DFT results

r2SCAN meta-GGA predicts that NbRu [P4/mmm] has a linear strain along a (%) per 1% increase in volume of 0.31 and a percent change in lattice parameter c per 1% change in volume of 0.38.
r2SCAN+U predicts that Mn3WO6 [R-3, rhombohedral] has a linear strain along a (%) per 1% increase in volume of 0.26 and a percent change in lattice parameter c per 1% change in volume of 0.47.
r2SCAN+rVV10 predicts that α-PbO [P4/nmm, tetragonal] has a linear strain along a (%) per 1% increase in volume of 0.03 and a percent change in lattice parameter c per 1% change in volume of 0.93.
r2SCAN meta-GGA predicts that Ba(BF4)2 [C2/m, monoclinic] has a linear strain along a (%) per 1% increase in volume of 0.27, a percentage b-axis strain at 1% volumetric strain of 0.25 and a percent change in lattice parameter c per 1% change in volume of 0.62.
r2SCAN+U predicts that LiNiO2 [C2/m] has a linear strain along a (%) per 1% increase in volume of 0.34, a percentage b-axis strain at 1% volumetric strain of 0.20 and a percent change in lattice parameter c per 1% change in volume of 0.48.
r2SCAN meta-GGA gives EuH2 [Pnma, orthorhombic] a linear strain along a (%) per 1% increase in volume of 0.41, a percentage b-axis strain at 1% volumetric strain of 0.31 and a percent change in lattice parameter c per 1% change in volume of 0.28.
r2SCAN meta-GGA gives ThAl4C4 [I4/m, tetragonal] a linear strain along a (%) per 1% increase in volume of 0.35 and a percent change in lattice parameter c per 1% change in volume of 0.30.
r2SCAN+rVV10 gives Hg3SeS2 [Cc, monoclinic] a linear strain along a (%) per 1% increase in volume of 0.33, a percentage b-axis strain at 1% volumetric strain of 0.33 and a percent change in lattice parameter c per 1% change in volume of 0.33.
r2SCAN+U gives CrVMo2O6 [R3, rhombohedral] a linear strain along a (%) per 1% increase in volume of 0.34 and a percent change in lattice parameter c per 1% change in volume of 0.33.
r2SCAN+rVV10 gives 1T-SiTe2 a linear strain along a (%) per 1% increase in volume of 0.12 and a percent change in lattice parameter c per 1% change in volume of 0.76.
r2SCAN meta-GGA predicts that beta-MoB2 has a linear strain along a (%) per 1% increase in volume of 0.37 and a percent change in lattice parameter c per 1% change in volume of 0.26.
r2SCAN meta-GGA predicts that Nb2Te3O11 [P21212, orthorhombic] has a linear strain along a (%) per 1% increase in volume of 0.41, a percentage b-axis strain at 1% volumetric strain of 0.13 and a percent change in lattice parameter c per 1% change in volume of 0.45.
r2SCAN+U gives ZnMoO2 [R-3m] a linear strain along a (%) per 1% increase in volume of 0.53 and a percent change in lattice parameter c per 1% change in volume of -0.06.
r2SCAN meta-GGA gives PtS [P42/mmc] a linear strain along a (%) per 1% increase in volume of 0.47 and a percent change in lattice parameter c per 1% change in volume of 0.05.
r2SCAN meta-GGA gives Ca6CoN5 [P63/mcm] a linear strain along a (%) per 1% increase in volume of 0.32 and a percent change in lattice parameter c per 1% change in volume of 0.35.
r2SCAN meta-GGA predicts that Dy3Ag4Sn4 [Immm, orthorhombic] has a linear strain along a (%) per 1% increase in volume of 0.31, a percentage b-axis strain at 1% volumetric strain of 0.35 and a percent change in lattice parameter c per 1% change in volume of 0.34.